C14 Mn2Hf (No. 194); revPBE+D3; net magnetic moment per f.u.: 1.08 Bohr magnetons
Zn2AuRb (No. 166); DFT-LDA; total spin moment per formula unit: 0.00 μB
Zn2Au2Th (No. 139); DFT (PBE); magnetic moment: 0.00 μB/formula unit
Al2CoTa (No. 123); DFT (PBE) (remark: doubtful); net moment per formula unit: 0.39 μB
Ni3Pd3FeMn (No. 10); DFT-LDA (remark: another spin order may be lower); total spin moment: 9.26 μB/formula unit
Ni3P (I-4); LAK; net magnetic moment: 0.00 μB per formula unit
NiSrSi2 (No. 63); r2SCAN meta-GGA; magnetic moment: 0.00 μB/formula unit
V4Si (No. 31); r2SCAN meta-GGA; net magnetic moment: 0.00 μB per formula unit
TlAu5K3 (No. 74); DFT (PBE); total spin moment: 0.00 μB per formula unit
ErHCl (R-3m); HSE06+D3(BJ) (remark: other calculations of this phase find no net moment); magnetic moment: 3.02 μB per formula unit
LaScPt (I4/mmm); r2SCAN meta-GGA; magnetic moment: 0.00 μB/formula unit
ReMo2TiS8 (No. 187); rev-vdW-DF2 (remark: another spin order may be lower); total spin moment: 0.55 μB/formula unit
HfPbNa2F8 (No. 82); r2SCAN meta-GGA; total spin moment: 0.00 μB/formula unit
güggenite (Cu2MgO3); DFT (PBE) (remark: doubtful); magnetic moment: 0.27 μB/formula unit
Ta7Se2S (No. 8); r2SCAN+rVV10; magnetic moment: 0.00 μB/formula unit
CdLiNaSe2 (No. 156); r2SCAN meta-GGA; magnetic moment per formula unit: 0.00 μB
NaYCrTcO6 (P21); HSE06 hybrid DFT (remark: the magnetic order is undecided); net magnetic moment per f.u.: 1.0 Bohr magnetons
Ni12GaTe20Cl3 (P-3m1); vdW-DF-cx; total spin moment: 0.00 μB/formula unit
Cu4NaSe4 (No. 123); r2SCAN+rVV10; net moment per formula unit: 0.00 μB
AlW2B2 (No. 65); DFT (PBEsol); total spin moment: 0.00 μB/formula unit
Pt2CoRh (No. 12); r2SCAN meta-GGA (remark: another spin order may be lower); magnetic moment: 3.79 μB/formula unit
Tc2LaLiO6 (No. 146); HSE06 hybrid DFT; magnetic moment: 0.00 μB/formula unit
BePo (No. 186); r2SCAN meta-GGA; net magnetic moment: 0.00 μB/formula unit
Pb6TeO12 (No. 146); r2SCAN meta-GGA; total magnetic moment: 0.00 μB/formula unit
Ag3VTe4 (P-43m); r2SCAN meta-GGA; magnetic moment per formula unit: 0.00 μB
Pt2Co5Cu (Cmmm); DFT (PBEsol) (remark: another spin order may be lower); net magnetic moment: 9.14 μB per formula unit
BeScSi3 (No. 65); DFT (PBE); magnetic moment: 0.00 μB per formula unit
NiSc2Si (No. 225); r2SCAN+rVV10; net magnetic moment: 0.00 μB per formula unit
InAu3Sc4Ba (No. 129); r2SCAN meta-GGA; net magnetic moment per f.u.: 0.00 Bohr magnetons
Cu3GeSi2O9 (No. 51); r2SCAN+U; net magnetic moment: 0.00 μB per formula unit
VSe2 (No. 58); AM05 (remark: other calculations of this phase find no net moment); net magnetic moment: 1.00 μB per formula unit
Ga6CaSr (No. 74); r2SCAN+rVV10; net moment: 0.00 μB/formula unit